DFT results

Compound  Symmetry  Method  Result
InAlN2  P3m1  WC  unit-cell volume 51.92 Å³; number of formula units Z 1
Nb2FeB2  P4/mbm  r2SCAN  unit-cell volume 114.3 Å³; number of atoms in the cell 10